half-Heusler CoSbZr was studied in r2SCAN meta-GGA, where its wavenumber ν̃ of the most intense IR line equals 233 1/cm, its intensity of the strongest IR band equals 1547 km/mol, its ΣI_IR equals 1642 km/mol and its wavenumber of the highest-lying longitudinal polar phonon equals 288 1/cm.
Co3MnNi2 in Amm2 was studied in HSE06 hybrid DFT, where its density of electronic states g(E) within roughly 0.2 eV on either side of the Fermi level equals 0.260 states/eV per atom, its spin polarisation near the Fermi level equals -27.84 % and its maximum spin magnetic moment on a single atom equals 3.654 μ_B.